Calculated properties

baddeleyite (zirconia), oxygen vacancy adjacent to chlorine incorporated on the oxygen sublattice by HSE06 hybrid DFT (remark: Cl_O–v_O(+5) may not be converged) => (3+/5+) charge transition level above the VBM 0.22 eV, (3+/5+) charge transition level below the CBM 4.98 eV
Mg2HgZnS4 [I-42m], Al on Zn's site by HSE06 hybrid DFT (remark: further charges may be stable) => (0/1+) charge transition level above the VBM 2.75 eV, (0/1+) charge transition level below the CBM 0.04 eV
LaSiP<sub>3</sub> [P2<sub>1</sub>/c, no. 14], germanium incorporated on the phosphorus sublattice, at (0.16, 0.06, 0.46) on a 4e lattice site by HSE06 hybrid DFT => (0/1+) charge transition level above the VBM 0.12 eV, (0/1+) charge transition level below the CBM 1.15 eV, (1-/0) charge transition level above the VBM 0.31 eV, (1-/0) charge transition level below the CBM 0.96 eV
K<sub>2</sub>Mg<sub>2</sub>AsP [P4mm, no. 99], barium incorporated on the potassium sublattice, Wyckoff site 1b, x = 0.5, y = 0.5, z = 0.28 by r2SCAN+rVV10 with HSE06 band edges => (0/1+) charge transition level above the VBM 2.24 eV, (0/1+) charge transition level below the CBM 0.03 eV
BaCaTe<sub>4</sub> [P4/nbm, no. 125], bromine incorporated on the tellurium sublattice by r2SCAN+rVV10 with HSE06 band edges => (1-/0) charge transition level above the VBM 0.03 eV, (1-/0) charge transition level below the CBM 0.82 eV
fluorite calcium fluoride, fluorine vacancy adjacent to sodium incorporated on the calcium sublattice by PBE0 => (0/1+) charge transition level above the VBM 1.12 eV, (1-/0) charge transition level above the VBM 8.72 eV, (2-/1-) charge transition level above the VBM 9.67 eV
barium molybdate [P2<sub>1</sub>/m, no. 11], interstitial hydrogen atom by r2SCAN with HSE06 band edges (remark: further charges may be stable) => (1-/1+) charge transition level above the VBM 3.99 eV, (1-/1+) charge transition level below the CBM 1.61 eV
SrIn<sub>2</sub>Se<sub>4</sub> [Fddd, no. 70], indium-on-selenium antisite, 32h position, fractional coordinates 0.02, 0.25, 0.59 by HSE06 hybrid DFT (remark: further charges may be stable) => (1+/3+) charge transition level above the VBM 0.76 eV, (1+/3+) charge transition level below the CBM 1.79 eV, (0/1+) charge transition level above the VBM 1.93 eV, (0/1+) charge transition level below the CBM 0.62 eV, (1-/0) charge transition level above the VBM 2.14 eV, (1-/0) charge transition level below the CBM 0.41 eV
erbium pyrogermanate (Er<sub>2</sub>Ge<sub>2</sub>O<sub>7</sub>), aluminum incorporated on the germanium sublattice by HSE06 hybrid DFT (remark: 4f levels left out) => (1-/0) charge transition level above the VBM 1.35 eV, (1-/0) charge transition level below the CBM 4.42 eV
LaCuOS [P4/nmm], F on O's site by HSE06 hybrid DFT => (0/1+) charge transition level above the VBM 2.87 eV, (0/1+) charge transition level below the CBM 0.02 eV
Ba<sub>3</sub>ZnON<sub>2</sub> [P4/mmm, no. 123], zinc vacancy by HSE06 hybrid DFT => (2+/3+) charge transition level above the VBM 0.57 eV, (2+/3+) charge transition level below the CBM 0.72 eV
Y<sub>5</sub>ScN<sub>6</sub> [C2/m, no. 12], yttrium self-interstitial by DD-RSH-CAM (remark: further charges may be stable) => (2+/3+) charge transition level above the VBM 1.07 eV, (2+/3+) charge transition level below the CBM 0.00 eV, (1+/2+) charge transition level above the VBM 1.07 eV, (1+/2+) charge transition level below the CBM 0.00 eV, (0/1+) charge transition level above the VBM 1.07 eV, (0/1+) charge transition level below the CBM 0.00 eV
PbSb2O6-type calcium metaantimonate [P-31m, no. 162], nitrogen incorporated on the oxygen sublattice by r2SCAN with HSE06 band edges (remark: further charges may be stable) => (1-/0) charge transition level above the VBM 3.10 eV, (1-/0) charge transition level below the CBM 1.68 eV
SrCa<sub>2</sub>Te<sub>3</sub> [Immm, no. 71], fluorine incorporated on the tellurium sublattice, Wyckoff position 4j (0.5, 0, 0.17) by r2SCAN+rVV10 with HSE06 band edges (remark: further charges may be stable) => (0/1+) charge transition level above the VBM 2.29 eV, (0/1+) charge transition level below the CBM 0.04 eV
YF3 [P-3c1], Zr on Y's site by r2SCAN with HSE06 band edges => (0/1+) charge transition level above the VBM 7.18 eV, (0/1+) charge transition level below the CBM 2.84 eV, (1-/0) charge transition level above the VBM 8.47 eV, (1-/0) charge transition level below the CBM 1.55 eV, (2-/1-) charge transition level above the VBM 8.77 eV, (2-/1-) charge transition level below the CBM 1.25 eV
amorphous SiO<sub>2</sub>, aluminum incorporated on the silicon site, mean value for the sites sampled by r2SCAN meta-GGA (remark: the same calculation in HSE06 failed its lab check; a learned potential made the glass) => (1-/0) charge transition level above the VBM 1.15 eV
luzonite-type In<sub>3</sub>GaAs<sub>4</sub> [P-43m, no. 215], tin incorporated on the indium sublattice by r2SCAN+rVV10 with HSE06 band edges => (0/1+) charge transition level above the VBM 0.58 eV, (0/1+) charge transition level below the CBM 0.00 eV
LiNbCl6 [R-3], Ti on Nb's site by HSE06 hybrid DFT (remark: The perfect crystal gains by a distortion that a defect or a carrier set off in another calculation, so it is probably unstable at 0 K, and these numbers are for the undistorted form) => (1-/1+) charge transition level above the VBM 1.09 eV, (1-/1+) charge transition level below the CBM 2.04 eV
yttrium scandate [P6<sub>3</sub>cm, no. 185], scandium self-interstitial by HSE06 hybrid DFT (remark: further charges may be stable) => (2+/3+) charge transition level above the VBM 3.74 eV, (2+/3+) charge transition level below the CBM 1.14 eV, (1+/2+) charge transition level above the VBM 4.37 eV
monoclinic HfO2 [P21/c], S on O's site next to Y on Hf's site by r2SCAN meta-GGA (remark: the host may rearrange around S_O–Y_Hf(+5); S_O–Y_Hf(+5) may not be converged; a level of S_O–Y_Hf may be missing) => (3+/5+) charge transition level above the VBM 0.48 eV
CdBeSe<sub>2</sub> [Pna2<sub>1</sub>, no. 33], erbium incorporated on the cadmium sublattice by HSE06 hybrid DFT (remark: further charges may be stable; 4f levels left out) => (0/1+) charge transition level above the VBM 2.78 eV, (0/1+) charge transition level below the CBM 0.03 eV
ZnGa<sub>2</sub>SiAs<sub>4</sub> [I-42m, no. 121], zinc-on-gallium antisite by HSE06 hybrid DFT => (1-/0) charge transition level above the VBM 0.02 eV, (1-/0) charge transition level below the CBM 1.66 eV
HZO [Pc, no. 7], oxygen vacancy adjacent to nitrogen incorporated on the oxygen sublattice, ordered alloy by PBE0 (remark: a level of N_O–v_O may be missing) => (1+/3+) charge transition level above the VBM 2.26 eV, (0/1+) charge transition level above the VBM 4.41 eV, (1-/0) charge transition level above the VBM 4.46 eV, (2-/1-) charge transition level above the VBM 5.72 eV, (3-/2-) charge transition level above the VBM 5.73 eV
CaGeO3 [P-1], Sb on Ge's site, site 2i at 0.15 0.91 0.22 by HSE06 hybrid DFT (remark: further charges may be stable) => (1-/1+) charge transition level above the VBM 3.69 eV, (1-/1+) charge transition level below the CBM 1.53 eV
CuInGeSe<sub>4</sub> [I-4, no. 82], copper-on-indium antisite by r2SCAN+rVV10 with HSE06 band edges (remark: further charges may be stable) => (2-/1-) charge transition level above the VBM 1.13 eV, (2-/1-) charge transition level below the CBM 0.61 eV
MgGa2GeN4 [I-42m], Si on Ga's site by HSE06 hybrid DFT => (0/1+) charge transition level above the VBM 3.39 eV, (0/1+) charge transition level below the CBM 0.03 eV
AgInW2O8 [P2/c], N on O's site, site 4g at 0.38 0.12 0.9 by HSE06 hybrid DFT => (1-/1+) charge transition level above the VBM 0.72 eV, (1-/1+) charge transition level below the CBM 2.80 eV
titanite-type CaGe<sub>2</sub>O<sub>5</sub> [C2/c, no. 15], manganese incorporated on the germanium sublattice, at (0, 0.69, 0.25) on a 4e lattice site by HSE06 hybrid DFT => (0/1+) charge transition level above the VBM 1.75 eV, (0/1+) charge transition level below the CBM 2.88 eV, (1-/0) charge transition level above the VBM 2.41 eV, (1-/0) charge transition level below the CBM 2.22 eV, (2-/1-) charge transition level above the VBM 3.65 eV, (2-/1-) charge transition level below the CBM 0.97 eV
theta-alumina, oxygen vacancy adjacent to fluorine incorporated on the oxygen sublattice by HSE06 hybrid DFT => (1+/3+) charge transition level above the VBM 2.81 eV, (1+/3+) charge transition level below the CBM 3.76 eV, (0/1+) charge transition level above the VBM 5.76 eV, (0/1+) charge transition level below the CBM 0.81 eV, (1-/0) charge transition level above the VBM 5.92 eV, (1-/0) charge transition level below the CBM 0.65 eV
Sn3TeSe8 [R-3m], Sn vacancy by HSE06 hybrid DFT => (1+/2+) charge transition level above the VBM 0.26 eV, (1+/2+) charge transition level below the CBM 0.05 eV, (0/1+) charge transition level above the VBM 0.29 eV, (0/1+) charge transition level below the CBM 0.01 eV
BaMoO<sub>3</sub>(SeO<sub>3</sub>) [P2<sub>1</sub>/c, no. 14], lanthanum incorporated on the barium sublattice by r2SCAN with HSE06 band edges (remark: further charges may be stable) => (0/1+) charge transition level above the VBM 3.33 eV, (0/1+) charge transition level below the CBM 1.10 eV
forsterite (magnesium orthosilicate) [Pnma, no. 62], silicon-on-magnesium antisite, Wyckoff position 4c at (0.22, 0.25, 0.49) by HSE06 hybrid DFT (remark: further charges may be stable) => (0/2+) charge transition level above the VBM 4.90 eV, (0/2+) charge transition level below the CBM 1.79 eV